We ran r2SCAN+rVV10 on CdBeTe2 (Pmc21, No. 26) and found that its E_f is -0.4 eV atom⁻¹.
When CaZn3O4 (Cm) is calculated with r2SCAN with HSE06 band edges, the p-type pinning level above the valence band edge is 0.88 eV and the n-type Fermi-level limit below the conduction band edge is -1.22 eV.
When Ca4PdAg3 (Pmm2, No. 25) is calculated with r²SCAN, the main component V_zz of the EFG tensor at Pd is -4.40 ×10²¹ V/m², the electric field gradient asymmetry η at the palladium nucleus is 0.49, the absolute value of the nuclear quadrupole coupling constant of palladium is 70.2 MHz and the highest-frequency Pd NQR line is 20.2 MHz.
When CaYNiGa3 (P-4m2, No. 115) is calculated with r²SCAN, the calculated band gap E_g is 0.0 eV.